DFT results

- Hg2Ga3AlIn2 in Immm: PBEsol volume of the conventional unit cell 337.4 Å³, number of atoms in the cell 16, volume per atom 21.09 Å³
- Ta4Co2Cu3Al3 in Amm2: PBE volume of the conventional unit cell (Z = 2) 338.4 Å³
- Cs2PbCl3I3 in R3m: SevenNet-l3i5+D3(BJ) (machine-learned potential) cell volume V (hexagonal axes) 1040 Å³, number of atoms in the cell 27
- VCrP2 in Pmc21: r2SCAN unit cell volume (8 atoms) 113.0 Å³, volume per atom 14.13 Å³
- BaC4O4 in C2/m: r2SCAN volume of the conventional unit cell 261.4 Å³, number of atoms in the cell 18
- BaCaTc2O8 in P-3m1: r2SCAN unit cell volume 224.4 Å³, number of formula units Z 1
- Pd5AlSb in P4/mmm: r2SCAN unit cell volume 115.1 Å³, number of atoms in the cell 7
- HfZr7C8 in C2/m: PET-OMat-S (machine-learned potential) cell volume 415.7 Å³, number of atoms in the cell 32
- Sc4RhAu2Ga in R-3m: MACE-MPA-0 (machine-learned potential) conventional cell volume (hexagonal axes, Z = 3) 453.7 Å³, volume per atom 18.91 Å³
- SnZr3Ge4 in P-43m: r2SCAN volume of the unit cell 233.7 Å³, number of formula units Z 1
- NaSrVO4 in P3: r2SCAN+U volume of the conventional unit cell (56 atoms) 796.3 Å³
- W3Al2GeSi3 in C2: r2SCAN unit-cell volume 254.9 Å³, number of formula units Z 2
- bcc Fe: r2SCAN unit-cell volume (2 atoms) 23.43 Å³
- thiospinel MnCr2S4: PBE unit-cell volume (Z = 8) 1013 Å³, volume per atom 18.09 Å³
- KAlMo2O8 in P-3m1: r2SCAN volume of the unit cell (Z = 1) 187.7 Å³, volume per atom 15.64 Å³
- AcZn2PAsN3 in Cm: PBEsol cell volume V (16 atoms) 240.5 Å³